First-principles data

formula, theory, remark, result
melt-quenched amorphous As14Sb22Se64, r2SCAN+rVV10, a learned potential made the glass; this method failed its lab check; its conductivities tend to be low, harmonic (Allen-Feldman) thermal conductivity at 600 K 0.157 W/(m K)
"melt-quenched amorphous Si91H9 (at.%, 2.272 g/cc)", r2SCAN+rVV10, a learned potential made the glass; this method failed its lab check; its conductivities tend to be low, harmonic (Allen-Feldman) thermal conductivity at 600 K 0.785 W/(m K)
melt-quenched amorphous Ge13As38Se49, r2SCAN+rVV10, a learned potential made the glass; this method failed its lab check; its conductivities tend to be low, harmonic (Allen-Feldman) thermal conductivity at 100 K 0.139 W/(m K); harmonic (Allen-Feldman) thermal conductivity at 150 K 0.147 W/(m K); harmonic (Allen-Feldman) thermal conductivity at 200 K 0.151 W/(m K); harmonic (Allen-Feldman) thermal conductivity at 250 K 0.153 W/(m K); harmonic (Allen-Feldman) thermal conductivity at 400 K 0.156 W/(m K); harmonic (Allen-Feldman) thermal conductivity at 500 K 0.156 W/(m K)
amorphous Hf55Ba39La6 oxide, r2SCAN+rVV10, a learned potential made the glass; this method failed its lab check; its conductivities tend to be low, harmonic (Allen-Feldman) thermal conductivity at 100 K 0.338 W/(m K); harmonic (Allen-Feldman) thermal conductivity at 150 K 0.437 W/(m K); harmonic (Allen-Feldman) thermal conductivity at 200 K 0.508 W/(m K); harmonic (Allen-Feldman) thermal conductivity at 250 K 0.557 W/(m K); harmonic (Allen-Feldman) thermal conductivity at 400 K 0.632 W/(m K); harmonic (Allen-Feldman) thermal conductivity at 500 K 0.655 W/(m K)
melt-quenched amorphous 60ZrO2·17.6Bi2O3·22.4TiO2, r2SCAN+rVV10, a learned potential made the glass; this method failed its lab check; its conductivities tend to be low, harmonic (Allen-Feldman) thermal conductivity at 600 K 0.933 W/(m K)
melt-quenched amorphous Ge31Sb23Te21Se25, r2SCAN+rVV10, a learned potential made the glass; this method failed its lab check; its conductivities tend to be low, harmonic (Allen-Feldman) thermal conductivity at 100 K 0.155 W/(m K); harmonic (Allen-Feldman) thermal conductivity at 150 K 0.163 W/(m K); harmonic (Allen-Feldman) thermal conductivity at 200 K 0.166 W/(m K); harmonic (Allen-Feldman) thermal conductivity at 250 K 0.167 W/(m K); harmonic (Allen-Feldman) thermal conductivity at 400 K 0.169 W/(m K); harmonic (Allen-Feldman) thermal conductivity at 500 K 0.169 W/(m K)
melt-quenched amorphous (HfO2)0.32(TeO2)0.68, r2SCAN+rVV10, a learned potential made the glass; this method failed its lab check; its conductivities tend to be low, harmonic (Allen-Feldman) thermal conductivity at 100 K 0.281 W/(m K); harmonic (Allen-Feldman) thermal conductivity at 150 K 0.366 W/(m K); harmonic (Allen-Feldman) thermal conductivity at 200 K 0.428 W/(m K); harmonic (Allen-Feldman) thermal conductivity at 250 K 0.474 W/(m K); harmonic (Allen-Feldman) thermal conductivity at 400 K 0.550 W/(m K); harmonic (Allen-Feldman) thermal conductivity at 500 K 0.574 W/(m K)
amorphous Zn50Ge25W20Al5 oxide, r2SCAN+rVV10, a learned potential made the glass; this method failed its lab check; its conductivities tend to be low, harmonic (Allen-Feldman) thermal conductivity at 600 K 0.679 W/(m K)
melt-quenched amorphous 83SiO2·13.5Al2O3·3.5B2O3, r2SCAN+rVV10, a learned potential made the glass; this method failed its lab check; its conductivities tend to be low, harmonic (Allen-Feldman) thermal conductivity at 600 K 1.10 W/(m K)
melt-quenched amorphous As35Sb31Se34, r2SCAN+rVV10, a learned potential made the glass; this method failed its lab check; its conductivities tend to be low, harmonic (Allen-Feldman) thermal conductivity at 600 K 0.158 W/(m K)
melt-quenched amorphous Hf0.62Mg0.17Zr0.15Si0.06O1.544N0.191, r2SCAN+rVV10, a learned potential made the glass; this method failed its lab check; its conductivities tend to be low, harmonic (Allen-Feldman) thermal conductivity at 600 K 0.940 W/(m K)
melt-quenched amorphous 42.5B2O3·24.2Al2O3·33.3SiO2, r2SCAN+rVV10, a learned potential made the glass; this method failed its lab check; its conductivities tend to be low, harmonic (Allen-Feldman) thermal conductivity at 600 K 0.959 W/(m K)